Calculated properties

RbYSn2O6 (space group I-42m) by MACE-MPA-0 (machine-learned potential) -> unit cell volume (20 atoms) 270.3 Å³, volume per atom 13.52 Å³
InGaB4N6 (space group Cm) by r²SCAN -> unit cell volume 234.4 Å³, number of formula units Z 2, volume per atom 9.768 Å³
rutile PdO2 by r²SCAN -> unit cell volume (Z = 2) 64.14 Å³
CaCrSiS4 (space group I-4) by r2SCAN+rVV10 -> unit cell volume 294.0 Å³, number of formula units Z 2, volume per atom 21.00 Å³
Hf2Mn (space group Fd-3m) by r²SCAN -> unit cell volume (96 atoms) 1838 Å³
BaNdV2O6 (space group P4/mmm) by r²SCAN -> unit cell volume 118.5 Å³, number of formula units Z 1
Nd5NSe4 (space group P-1) by r²SCAN -> unit cell volume 493.4 Å³, number of formula units Z 2
InGa3BP5 (space group R3m) by GGA-PBEsol -> unit cell volume (hexagonal axes, Z = 3) 580.7 Å³
Fe2In (space group P-3m1) by LDA -> unit cell volume 40.36 Å³, number of atoms in the cell 3
Pb7S5Se2 (space group C2/m) by HSE -> unit cell volume (28 atoms) 766.1 Å³, volume per atom 27.36 Å³
LiSi2Sb3 (space group Imm2) by HSE -> unit cell volume 331.3 Å³, number of formula units Z 2
ε-Cu3Sn (space group Cmcm) by revPBE+D3 -> unit cell volume 1078 Å³, number of atoms in the cell 80